| compound | symmetry | theory | mean distance d_avg of the 3 nearest atoms from the Te site [Å] |
|---|---|---|---|
| W4Te3Se5 | Cm | r2SCAN+D3(BJ) | 2.714 |